Computed values

With r²SCAN, we obtain for Mg4Mn4Si3Ge [I4mm] (+1.5% uniaxial strain along [110], other dimensions held) (remark: not the ground state; doubtful: the cells may be in different spin or electronic states, so their differences needn't come from the stated change; without LO-TO splitting) a top optical phonon of 349 cm⁻¹. With r²SCAN + SOC, we obtain for hole transport in cubic ZnLiSb [F-43m] (remark: The undoped crystal's own electrons and holes change the coefficient by 10 μV/K or more up to 10¹⁸ per cm³ at 900 K, and the second set's often at heavier doping and lower temperature too. Those values hang on the gap, and on giving electrons and holes the same relaxation time. r2SCAN usually makes a gap too narrow. HSE06 gives these bands a gap of 1.17 eV) a highest power factor over relaxation time (300 K) of 4.5 ×10¹⁰ W/(m K² s), a highest power factor over relaxation time (600 K) of 16 ×10¹⁰ W/(m K² s) and a highest power factor over relaxation time (900 K) of 35 ×10¹⁰ W/(m K² s). With r²SCAN, we obtain for the (0 0 1) surface plane of monoclinic SnLi2S3 [C2/c] (terminated by half a plane of Li over 3 S) a surface energy of 0.5 J/m². With r²SCAN, we obtain for LaScO2S [P4mm] a lowest optical phonon at the zone centre (negative if imaginary) of 175.1 cm⁻¹, a mean electronic relative permittivity of 4.665, a mean lattice thermal conductivity at 300 K of 16.56 W/(m K), a lattice thermal conductivity across the c axis at 300 K of 18.78 W/(m K), a mean lattice thermal conductivity at 300 K with a single isotope of each element of 16.61 W/(m K) and a long-wavelength refractive index (mean over directions) of 2.160.